Compound	Space group	Theory	Remark	Result
tetragonal Fe₂YBaO₅	P4/mmm, no. 123	DFT (PBEsol)	not the ground state	total spin moment per formula unit 6.91 μB
BaPd2Bi2	P21/m	r2SCAN+rVV10	-	total magnetic moment 0.00 μB per formula unit
hexagonal Fe₄DyB	P6/mmm, no. 191	r2SCAN meta-GGA	4f moments left out	total magnetic moment 8.38 μB per formula unit
hexagonal TlY₂	P6₃/mmc, no. 194	r2SCAN+rVV10	-	total magnetic moment per formula unit 0.95 μB
tetragonal Au₂Ti	I4/mmm, no. 139	DFT-LDA	-	total magnetic moment 0.00 μB per formula unit
cubic Ir₄O	Pm3̄m, no. 221	r2SCAN meta-GGA	-	total magnetic moment 2.52 μB per formula unit
orthorhombic Ga₅CoSc₆	Cmmm, no. 65	r2SCAN meta-GGA	-	net magnetic moment 1.21 μB per formula unit
orthorhombic CoK₂Te₂	Ibam, no. 72	r2SCAN+rVV10	-	net magnetic moment 0.00 μB/formula unit